HSE run on wurtzite ZnO [P63mc], In on Zn's site next to Mg on Zn's site (remark: shallow levels aren't counted) finished: most favorable charge state for all EF from VBM to CBM = 1 e
HSE run on 2H-MoS2 [P63/mmc], interstitial H next to interstitial H (remark: shallow levels aren't counted) finished: most favorable charge state for all EF from VBM to CBM = 0 e
HSE run on zinc-blende gallium arsenide [F-43m], V_Ga-Liᵢ (remark: the atom fills the vacancy; shallow levels aren't counted) finished: most favorable charge state for all EF from VBM to CBM = -2 e
HSE run on zinc-blende SiGe, Sb_Si-Sn_Ge, ordered alloy structure (remark: shallow levels aren't counted) finished: most favorable charge state for all EF from VBM to CBM = 1 e
HSE run on 2H-tungsten disulfide [P6₃/mmc], Cl_S-Nb_W (remark: shallow levels aren't counted) finished: most favorable charge state for all EF from VBM to CBM = 0 e